According to GGA-PBEsol, Mg3Y2Sc (space group P4/mmm) has a compression modulus of 46 GPa.
According to r²SCAN+rVV10, Sr2SnSbAs (space group P21/m) has a compression modulus of 35 GPa.
At the GGA-PBEsol level, tetragonal Ga₂Ca₃O₆ (space group I4/mmm, no. 139) shows a compression modulus of 135 GPa.
According to r2SCAN meta-GGA, tetragonal Cu₃PdLa₂P₄ (space group P4̄m2, no. 115) has a compression modulus of 117 GPa.
At the r2SCAN meta-GGA level, tetragonal Ga₄Ti₂Ho (space group I4/mmm, no. 139) (treated as non-magnetic) shows a compression modulus of 107 GPa.
At the HSE06 hybrid DFT level, cubic InCoIrLu (space group F4̄3m, no. 216) shows a compression modulus of 155 GPa.
According to r²SCAN+rVV10, monoclinic Sc₂S₂O₁₂Se (space group Pc, no. 7) has a compression modulus of 39 GPa.
According to r²SCAN+rVV10, orthorhombic Zn₂MgS₃ (space group Cmc2₁, no. 36) has a compression modulus of 73 GPa.